Calculated properties

We ran r2SCAN + spin-orbit coupling on ScTiNi14 (P4/mmm, tetragonal) and found that its orbital moments (spins along c, Sc) is -0.001 μB, its orbital moments (spins along c, Ti) is -0.005 μB, its orbital moments (spins along a, Sc) is -0.003 μB and its orbital moments (spins along a, Ti) is -0.006 μB.
When trigonal Na4Ti5O12 is calculated with DFT-r2SCAN, the mean electron mass is 2.60 m_e.